Simulation summary

| Compound | Space group | System | Functional | Remark | Result |
|---|---|---|---|---|---|
| Y₂Cu₂O₅(010) | C2/m, monoclinic | 3.9 Å film | PBEsol+DMFT | - | largest lasting magnetic moment of any d shell in the paramagnetic regime 0.786 Bohr magnetons; largest equal-time local magnetic moment of any d shell 0.925 Bohr magnetons |
| Ba2PdZn3Ge4 | P-4m2 | - | r2SCAN | - | R(450 nm) 53 %; R(550 nm) 48 %; R(633 nm) 45 %; R(650 nm) 45 % |
| BaBe2Si2O7 | Pmn21 | O vacancy, site 4b at 0.13 0.73 0.86 | r²SCAN with HSE06 band edges | further charges may be stable | zero-phonon transition energy for hole capture by the q = +1 defect 3.97 eV; structural relaxation energy after a defect of charge +1 captures a hole 3.22 eV; average phonon energy for hole capture in charge state +1 49 meV; Huang–Rhys factor (lower bound) for hole capture in the +1 charge state 65.5; classical activation barrier to radiationless hole capture at a centre of charge +1 0.04 eV |
| FeGeIrO₆ | P3̄1c, trigonal | - | r²SCAN+U | - | logarithmic volume derivative of the magnetic moment 0.21; bulk modulus 193 GPa |
| Sc₅Ir₆In | Immm, orthorhombic | - | r2SCAN | - | R(450 nm) 35 %; R(550 nm) 52 %; R(633 nm) 60 %; R(650 nm) 60 % |
| ScRu₂Ge₂ | I4/mmm, tetragonal | - | r2SCAN | - | formation enthalpy -0.54 eV per atom |
| RbSbSiS₄ | P2₁/m, monoclinic | - | r²SCAN+rVV10 | - | energy above the convex hull 23 meV per atom; cohesive energy of the solid 3.82 eV per atom; crystallographic density D_x 3.25 g/cm^3; formation energy with SOC -0.849 eV per atom |
| InGa₂B₂Sb₅ | R3m, rhombohedral | - | HSE06 | doubtful | computed band gap 0.26 eV |
| Al₄ZrTi₂O₁₂ | R3̄, rhombohedral | +3% uniaxial strain along [11-20] | PET-OMat-S (machine-learned potential) | - | total energy per atom referenced to zero strain 7.466 meV per atom; σ (uniaxial, tension positive) 7.929 GPa |
| fcc Cu (111) covered by CsCl-type NdCd (110), coincidence cell 3 | - | - | r²SCAN+rVV10 | - | interfacial work of separation 2.61 J/m^2; shortest nearest-neighbor distance across the interface 2.65 angstrom; work function difference (NdCd minus Cu) -1.46 eV |
| NaInNpS₄ | Imma, orthorhombic | - | r²SCAN+rVV10 | - | magnitude of the In quadrupole coupling constant 118 MHz; position of the highest-frequency peak in the indium NQR spectrum 19.3 MHz |
| amorphous Ge₃₇Te₆₃ | - | - | r²SCAN+rVV10 | a learned potential made the glass; this method failed its lab check; its conductivities tend to be low | κ_AF at 300 K 0.141 W/mK; α(300 K) 0.115 mm²/s |